NbCoGeH (space group #129) / r2SCAN meta-GGA / total spin moment per formula unit: 0.00 μB
lanthanum zinc ruthenium oxide La<sub>2</sub>ZnRuO<sub>6</sub> (space group #11) / r2SCAN meta-GGA / total magnetic moment: 0.00 μB/formula unit
lanthanum chromium selenide LaCrSe<sub>3</sub> (space group #148) / DFT-LDA / magnetic moment: 0.00 μB per formula unit
Co<sub>4</sub>Sn<sub>3</sub>Ge<sub>3</sub>Te<sub>6</sub> (space group #148) / r2SCAN meta-GGA / net moment per formula unit: 0.00 μB
Mg<sub>2</sub>Sc<sub>2</sub>MoWO<sub>8</sub> (space group #12) / DFT-LDA (remark: not the ground state) / total spin moment: 0.00 μB per formula unit
ScAlCO (space group #186) / r²SCAN+rVV10 / total moment μ<sub>tot</sub>: 0.00 μB per formula unit
Cu<sub>2</sub>SbTe<sub>2</sub> (space group #62) / r2SCAN meta-GGA / total magnetic moment: 0.00 μB/formula unit
bismuth indium oxide BiInO<sub>4</sub> (space group #65) / HSE06+D3 / total spin moment per formula unit: 0.00 μB
indium aluminum oxide In<sub>3</sub>AlO<sub>6</sub> (space group #206) / HSE06 hybrid DFT / magnetic moment: 0.00 μB per formula unit
FeSnF6 (space group R-3) / MS-PBEl (remark: other calculations of this phase find no net moment) / magnetic moment per formula unit: 4.0 μB
RaSmCdPSe2 (space group Cmcm) / r²SCAN+rVV10 (remark: 4f moments left out) / magnetic moment: 0.00 μB/formula unit
TmCrB4 (space group Pbam) / r2SCAN meta-GGA (remark: 4f moments left out) / net magnetic moment: 0.00 μB/formula unit
Fe-Co compound Fe<sub>11</sub>Co<sub>5</sub> (space group #123) / r2SCAN meta-GGA / magnetic moment per formula unit: 38.78 μB
cesium zirconium nitride CsZr<sub>2</sub>N<sub>3</sub> (space group #139) / HSEsol / net magnetic moment: 0.00 μB per formula unit
lanthanum iron scandium oxide LaFeSc<sub>2</sub>O<sub>6</sub> (space group #121) / r2SCAN meta-GGA (remark: not the ground state) / net moment: 5.0 μB/formula unit
Tl2ZnSnS4 (space group I-42m) / r2SCAN meta-GGA / net magnetic moment per f.u.: 0.00 μB
C40 titanium disilicide / r2SCAN meta-GGA / total magnetic moment: 0.00 μB/formula unit
strontium copper oxide Sr<sub>3</sub>Cu<sub>2</sub>O<sub>5</sub> (space group #71) / r2SCAN meta-GGA / total magnetic moment: 0.00 μB per formula unit
Zr2PdMn3Al2 (space group P3m1) / SOGGA (remark: another spin order may be lower) / magnetic moment: 7.59 μB/formula unit
silver tantalate (AgTaO<sub>3</sub>) (space group #167) / r²SCAN+rVV10 / total spin moment: 0.00 μB per formula unit
strontium nickel arsenide SrNi<sub>5</sub>As<sub>3</sub> (space group #63) / DFT (PBE) / total magnetic moment: 0.00 μB per formula unit
barium indium iridium oxide Ba<sub>3</sub>InIrO<sub>3</sub> (space group #129) / r2SCAN meta-GGA / net moment per formula unit: 0.00 μB
CsKNaBP<sub>2</sub> (space group #129) / r2SCAN meta-GGA / total spin moment: 0.00 μB/formula unit
barium chromium oxide Ba<sub>2</sub>CrO<sub>5</sub> (space group #12) / r2SCAN meta-GGA / total magnetic moment: 0.00 μB per formula unit